DFT results

We ran DFT-r2SCAN on Ta6NbGe (space group Pmm2, orthorhombic) and found that its cell volume (Z = 1) is 142.1 Å³.
When Sr2TiCrTe6 (space group P-3m1, trigonal) is calculated with MACE-MPA-0 (machine-learned potential), the cell volume is 311.0 Å³ and the number of formula units Z is 1.
When Fe2Co2BAs2 (space group I4/m, tetragonal) is calculated with DFT-r2SCAN, the cell volume is 332.1 Å³ and the number of atoms in the cell is 28.
We ran DFT-PBEsol on InAl2Ga2P3As2 (space group Cm, monoclinic) and found that its cell volume is 444.6 Å³, its number of atoms in the cell is 20 and its volume per atom is 22.23 Å³.
When In2GaBAs4 (space group I-42m) is calculated with DFT-HSE06, the cell volume is 362.8 Å³, the number of formula units Z is 2 and the volume per atom is 22.68 Å³.
When RbKO (space group Pnma, orthorhombic) is calculated with DFT-r2SCAN, the cell volume is 255.1 Å³ and the number of formula units Z is 4.
We ran DFT-PBEsol on InGa4P2Sb3 (space group R3m, rhombohedral) and found that its cell volume (hexagonal axes, 30 atoms) is 784.3 Å³.
We ran DFT-PBEsol on TiS (titanium monosulfide) (space group P-6m2, hexagonal) and found that its cell volume is 28.61 Å³ and its number of atoms in the cell is 2.
We ran PET-OMAD-S (machine-learned potential) on GaVO4 (gallium vanadate) (space group Pnc2, orthorhombic) and found that its cell volume (12 atoms) is 117.0 Å³.
When MgLuIn3Tl3 (space group P-4m2, tetragonal) is calculated with PET-OMat-S (machine-learned potential), the cell volume (8 atoms) is 209.6 Å³.
We ran DFT-HSE06 on ScGeIO6 (space group P312, trigonal) and found that its cell volume is 118.2 Å³, its number of formula units Z is 1 and its volume per atom is 13.13 Å³.
We ran r2SCAN+rVV10 on La4SnSe2S (space group Imma, orthorhombic) and found that its cell volume is 939.8 Å³ and its number of formula units Z is 4.